DFT results

| compound | symmetry | functional | result |
|---|---|---|---|
| FeThI5Br | C2/m | r2SCAN+U | unit cell volume 1488 Å³; number of atoms in the cell 32; volume per atom 46.51 Å³ |
| Al2ZnNiEu | I4mm, No. 107 | HSE | unit cell volume (Z = 2) 190.6 Å³ |